r2SCAN+rVV10 predicts that monoclinic Ga2AlAsTe3 in Cm has a Ga–As nearest-neighbor distance of 2.46 angstrom, an Al–As nearest-neighbor distance of 2.50 angstrom and a Ga–Te nearest-neighbor distance of 2.54 angstrom. DFT (r2SCAN) gives NiAuF in Cmc21 a Ni–F nearest-neighbor distance of 2.02 angstrom and a Ni–Au nearest-neighbor distance of 2.63 angstrom. r2SCAN+rVV10 predicts that trigonal CaTbInBr6 in P-31c has a Tb–Br nearest-neighbor distance of 2.81 angstrom, a Ca–Br nearest-neighbor distance of 2.88 angstrom and an In–Br nearest-neighbor distance of 3.25 angstrom. DFT (r2SCAN) gives rhombohedral Nb3Mo3Si2 in R32 a Nb–Mo nearest-neighbor distance of 2.49 angstrom and a Nb–Si nearest-neighbor distance of 2.78 angstrom. r2SCAN+U gives monoclinic V2(PO4)3 in P21/c a P–O nearest-neighbor distance of 1.51 angstrom and a V–O nearest-neighbor distance of 1.80 angstrom. r2SCAN+rVV10 gives orthorhombic CsAu2AsS4 in I222 an As–S nearest-neighbor distance of 2.21 angstrom, an Au–S nearest-neighbor distance of 2.31 angstrom and a Cs–S nearest-neighbor distance of 3.59 angstrom. DFT (r2SCAN) gives hexagonal YMg4Au in P-62m a Mg–Au nearest-neighbor distance of 2.64 angstrom and an Y–Au nearest-neighbor distance of 3.07 angstrom. DFT (r2SCAN) gives Na3PrPm2S6 in C2/m a Pm–S nearest-neighbor distance of 2.83 angstrom, a Pr–S nearest-neighbor distance of 2.86 angstrom and a Na–S nearest-neighbor distance of 2.93 angstrom.